Calculated properties

According to r²SCAN, Bi5Nb4Rh5 (I-4) has an E(VB) − E(VB−1) of 0.08 eV.
At the r²SCAN level, α-GaLiO2 (R-3m) shows an E(VB) − E(VB−1) of 0.11 eV.
According to r²SCAN, KAc(SO4)2 (P-1) has an E(VB) − E(VB−1) of 0.03 eV.
At the r²SCAN level, cotunnite HfO2 (Pnma) shows an E(VB) − E(VB−1) of 0.00 eV.
According to r²SCAN, H6O6Rb3Sc (R-3c) has an E(VB) − E(VB−1) of 0.00 eV.
According to r²SCAN, HfN2OZr (I4mm) has an E(VB) − E(VB−1) of 1.33 eV.
At the r²SCAN level, K2O8RbV2Y (P-3m1) shows an E(VB) − E(VB−1) of 0.00 eV.
At the r²SCAN+rVV10 level, KIn2AcBr6 (R3) shows an E(VB) − E(VB−1) of 0.19 eV.
According to r²SCAN, tetragonal HfO3Sr (I4/mcm) has an E(VB) − E(VB−1) of 0.00 eV.
According to r²SCAN, LaSc3Se6 (P21/m) has an E(VB) − E(VB−1) of 0.38 eV.
At the r²SCAN level, moganite-type AlO4P shows an E(VB) − E(VB−1) of 0.00 eV.
At the r²SCAN+rVV10 level, C10H16B2N2O2 (C2/c) shows an E(VB) − E(VB−1) of 0.00 eV.
According to r²SCAN, FNdO (Pnma) has an E(VB) − E(VB−1) of 0.05 eV.
According to r²SCAN+rVV10, Br6CePb (R-3) has an E(VB) − E(VB−1) of 0.35 eV.
At the r²SCAN+rVV10 level, BaCl10Pb4 (R-3m) shows an E(VB) − E(VB−1) of 0.11 eV.
At the r²SCAN+rVV10 level, Ba2SnTe4 (P21/c) shows an E(VB) − E(VB−1) of 0.16 eV.